SevenNet-0 (machine-learned potential) run on Nb3Sb (space group Pm-3n) finished: unit cell volume = 149.9 Å³, number of formula units Z = 2, volume per atom = 18.74 Å³
r²SCAN run on GaAlP2 (space group Cm) finished: unit cell volume = 489.1 Å³, number of formula units Z = 6
LDA+U run on BaZnBO3F (space group P-6) finished: unit cell volume (7 atoms) = 88.76 Å³
r2SCAN+rVV10 run on CsNa2AsO4 (space group P21/m) finished: unit cell volume (16 atoms) = 267.7 Å³
HSE06+D3 run on arsenic(III) telluride (space group P21/c) finished: unit cell volume = 546.4 Å³, number of atoms in the cell = 20
GGA-PBEsol run on Sc5AlN6 (space group P2/m) finished: unit cell volume (Z = 1) = 129.0 Å³
HSE06 run on Mo4N3 (space group R-3m) finished: unit cell volume (hexagonal axes, Z = 3) = 223.3 Å³, volume per atom = 10.63 Å³
BLYP run on Zn2HfO4 (space group Imma) finished: unit cell volume (28 atoms) = 353.2 Å³
rSCAN run on Mg2In (space group I4/mmm) finished: unit cell volume (Z = 2) = 136.4 Å³
HSE03 run on LiCrSe2 (space group R-3m) finished: unit cell volume (hexagonal axes) = 221.9 Å³, number of atoms in the cell = 12
PET-OMat-S (machine-learned potential) run on Mg2SSe (space group P3m1) finished: unit cell volume (4 atoms) = 99.84 Å³, volume per atom = 24.96 Å³
SCAN+rVV10 run on sodium azide (space group R-3m) finished: unit cell volume (hexagonal axes) = 164.8 Å³, number of formula units Z = 3
LDA run on ZnCoSe2 (space group P-4m2) finished: unit cell volume = 72.13 Å³, number of formula units Z = 1
r²SCAN run on vanadium phosphide (space group I41md) finished: unit cell volume = 105.5 Å³, number of formula units Z = 4, volume per atom = 13.18 Å³
PET-OMAD-S (machine-learned potential) run on CaPd5AlGa (space group Cmmm) finished: unit cell volume = 493.4 Å³, number of formula units Z = 4
r²SCAN run on Y3NiPd (space group R-3) finished: unit cell volume (hexagonal axes, Z = 18) = 2120 Å³, volume per atom = 23.55 Å³